Calculated properties

| Crystal | Symmetry | Case | Theory | K0 [GPa] |
|---|---|---|---|---|
| BaTa8O14 | No. 55 | - | r2SCAN | 205 |
| Fe2CoSn3 | No. 65 | - | r2SCAN | 94 |
| CaYCuS3 | No. 62 | - | r2SCAN | 63 |
| Ti6SiAs2 | No. 189 | - | r2SCAN | 147 |
| TiNi6Pt4ZnAl8 | No. 139 | - | PBEsol | 188 |
| Nb7Ru | No. 139 | - | r2SCAN | 194 |
| Pb27Ti2IrO33 | P1 | - | r2SCAN+rVV10 | 27 |
| Zr2N | No. 136 | - | r2SCAN+rVV10 | 187 |
| In4Ga2N3As3 | No. 156 | - | PET-OMat-S (machine-learned potential) | 70 |
| SnV2O6 | No. 136 | - | r2SCAN+rVV10 | 247 |
| IrPdSi | F-43m | - | r2SCAN | 229 |
| AsPTe3 | No. 12 | - | PET-OMAD-S+D3(BJ) (machine-learned potential) | 59 |
| BaSr2Al6 | No. 191 | - | r2SCAN | 41 |
| La3Pt2Cu | No. 63 | - | r2SCAN+rVV10 | 77 |
| C10H8CdN2O2S2 | No. 14 | - | r2SCAN+rVV10 | 17 |
| CoMnO3 | R-3 | - | r2SCAN+U | 194 |
| Hf3ZrIn2C2 | No. 156 | - | PBEsol | 137 |
| BaPtGaGe2 | No. 107 | - | MACE-MPA-0 (machine-learned potential) | 68 |
| Cr2Rh3Pt3 | No. 47 | - | r2SCAN | 232 |
| ZrTa2Al4 | No. 139 | - | r2SCAN | 145 |
| HgZnSe2 | Cm | - | PBEsol | 57 |
| SrSn4 | No. 63 | - | r2SCAN | 45 |
| Ru2CoNiAl4 | No. 99 | same cell size and shape as Ru2PtNiAl4 | PET-OMat-S (machine-learned potential) | 138 |
| Sc4CuC2 | No. 63 | - | r2SCAN | 108 |
| BaSrSn2 | No. 38 | - | r2SCAN | 33 |
| Sc6ZrNb | No. 25 | - | MACE-MPA-0 (machine-learned potential) | 67 |
| NiP | No. 61 | - | r2SCAN | 163 |
| Co4InNi | No. 187 | - | LDA | 195 |
| GdY15O24 | No. 5 | - | r2SCAN | 148 |
| Mn3Ni5 | No. 65 | - | r2SCAN | 168 |
| ScCrSbO6 | No. 9 | - | r2SCAN+U | 177 |
| Y2NiCuC | P4/mmm | - | r2SCAN | 109 |